Simulation summary

[r2SCAN+U] Np3Hg2CsCl12 (C2/m, No. 12): magnetic moment = 10.00 μB/formula unit
[r2SCAN+D4] ScBiS2I2 (P21/m, No. 11): magnetic moment = 0.00 μB/formula unit
[HSE06] NdBiSbO4Cl (I4/mmm) (remark: another spin order may be lower): magnetic moment = 3.00 μB/formula unit
[r2SCAN+rVV10] AgLiSiS3 (P21/c, No. 14): magnetic moment = 0.00 μB/formula unit
[r2SCAN] Zr2AlScN2 (P63/mmc, No. 194): magnetic moment = 0.00 μB/formula unit
[r2SCAN] ZnCdCu4O8 (F-43m, No. 216): magnetic moment = 8.00 μB/formula unit
[r2SCAN] RuTl2O4 (Pnma, No. 62): magnetic moment = 0.00 μB/formula unit
[PBEsol] HgAuTaTi2C2 (P2/m, No. 10): magnetic moment = 0.00 μB/formula unit
[r2SCAN+rVV10] Bi3LaLi (Pbcm, No. 57): magnetic moment = 0.00 μB/formula unit
[r2SCAN+D4] AsI3 (P-3, No. 147): magnetic moment = 0.00 μB/formula unit
[r2SCAN+rVV10] NbInF8 (P422, No. 89): magnetic moment = 0.00 μB/formula unit
[r2SCAN] quadruple perovskite V4Cu3AgO12: magnetic moment = 0.00 μB/formula unit